[r2SCAN] TaPt5 (space group Cmmm): C_abs/V of a small sphere in water (400–700 nm) = 8.7 μm²/μm³, C_abs/V of a small sphere in water (700–1350 nm) = 3.8 μm²/μm³
[r2SCAN] Mg2Ni3IrSi4 (space group P-4m2): C_abs/V of a small sphere in water (400–700 nm) = 16 μm²/μm³, C_abs/V of a small sphere in water (700–1350 nm) = 5.5 μm²/μm³
[r2SCAN] orthorhombic Sc6Rh5Cu (space group #71): C_abs/V of a small sphere in water (400–700 nm) = 23 μm²/μm³, C_abs/V of a small sphere in water (700–1350 nm) = 6.1 μm²/μm³
[r2SCAN] Mg2Cu2In (space group P4/mbm): C_abs/V of a small sphere in water (400–700 nm) = 10 μm²/μm³, C_abs/V of a small sphere in water (700–1350 nm) = 1.7 μm²/μm³
[r2SCAN] cubic Mg6Si2N (space group #225): C_abs/V of a small sphere in water (400–700 nm) = 8.5 μm²/μm³, C_abs/V of a small sphere in water (700–1350 nm) = 4.7 μm²/μm³
[r2SCAN] cubic Pd2ZnAl (space group #225): C_abs/V of a small sphere in water (400–700 nm) = 41 μm²/μm³, C_abs/V of a small sphere in water (700–1350 nm) = 1.2 μm²/μm³
[r2SCAN+rVV10] orthorhombic SrCa3Ni (space group #31): C_abs/V of a small sphere in water (400–700 nm) = 52 μm²/μm³, C_abs/V of a small sphere in water (700–1350 nm) = 6.5 μm²/μm³
[r2SCAN] orthorhombic Sr2PdPt2 (space group #71): C_abs/V of a small sphere in water (400–700 nm) = 17 μm²/μm³, C_abs/V of a small sphere in water (700–1350 nm) = 6.5 μm²/μm³
[r2SCAN] La3Rh4Ge4 (space group Immm): C_abs/V of a small sphere in water (400–700 nm) = 17 μm²/μm³, C_abs/V of a small sphere in water (700–1350 nm) = 5.7 μm²/μm³
[r2SCAN] monoclinic CaYRhGe2 (space group #12): C_abs/V of a small sphere in water (400–700 nm) = 15 μm²/μm³, C_abs/V of a small sphere in water (700–1350 nm) = 5.6 μm²/μm³
[r2SCAN] tetragonal Ti2V2In (space group #139): C_abs/V of a small sphere in water (400–700 nm) = 11 μm²/μm³, C_abs/V of a small sphere in water (700–1350 nm) = 3.6 μm²/μm³
[r2SCAN] hexagonal BaLaZn4 (space group #191): C_abs/V of a small sphere in water (400–700 nm) = 25 μm²/μm³, C_abs/V of a small sphere in water (700–1350 nm) = 5.8 μm²/μm³
[r2SCAN] orthorhombic Ni8Sn2Sb (space group #71): C_abs/V of a small sphere in water (400–700 nm) = 23 μm²/μm³, C_abs/V of a small sphere in water (700–1350 nm) = 4.8 μm²/μm³
[r2SCAN] cubic HfZrIrCu (space group #216): C_abs/V of a small sphere in water (400–700 nm) = 20 μm²/μm³, C_abs/V of a small sphere in water (700–1350 nm) = 5.6 μm²/μm³
[r2SCAN] monoclinic Sc4GeSe2S (space group #10): C_abs/V of a small sphere in water (400–700 nm) = 19 μm²/μm³, C_abs/V of a small sphere in water (700–1350 nm) = 14 μm²/μm³
[r2SCAN+rVV10] rhombohedral La8SnSb3Te4 (space group #166): C_abs/V of a small sphere in water (400–700 nm) = 12 μm²/μm³, C_abs/V of a small sphere in water (700–1350 nm) = 8.6 μm²/μm³
[r2SCAN+rVV10] rhombohedral Y8Ge3Te4Se (space group #166): C_abs/V of a small sphere in water (400–700 nm) = 14 μm²/μm³, C_abs/V of a small sphere in water (700–1350 nm) = 5.8 μm²/μm³
[r2SCAN] orthorhombic ScNiRhAu (space group #47): C_abs/V of a small sphere in water (400–700 nm) = 9.1 μm²/μm³, C_abs/V of a small sphere in water (700–1350 nm) = 3.4 μm²/μm³
[r2SCAN] MgCu2-type BaRh2: C_abs/V of a small sphere in water (400–700 nm) = 19 μm²/μm³, C_abs/V of a small sphere in water (700–1350 nm) = 5.9 μm²/μm³
[r2SCAN] orthorhombic La3Ir2Ge3 (space group #63): C_abs/V of a small sphere in water (400–700 nm) = 15 μm²/μm³, C_abs/V of a small sphere in water (700–1350 nm) = 6.7 μm²/μm³
[r2SCAN] CaCu4Al6 (space group P-6m2): C_abs/V of a small sphere in water (400–700 nm) = 11 μm²/μm³, C_abs/V of a small sphere in water (700–1350 nm) = 3.7 μm²/μm³
[r2SCAN] orthorhombic LaGa2Al4 (space group #65): C_abs/V of a small sphere in water (400–700 nm) = 9.5 μm²/μm³, C_abs/V of a small sphere in water (700–1350 nm) = 2.9 μm²/μm³
[r2SCAN] cubic Nb6IrPt (space group #200): C_abs/V of a small sphere in water (400–700 nm) = 9.4 μm²/μm³, C_abs/V of a small sphere in water (700–1350 nm) = 2.9 μm²/μm³
[r2SCAN] tetragonal TiW2Ru5B2 (space group #127): C_abs/V of a small sphere in water (400–700 nm) = 5.9 μm²/μm³, C_abs/V of a small sphere in water (700–1350 nm) = 2.3 μm²/μm³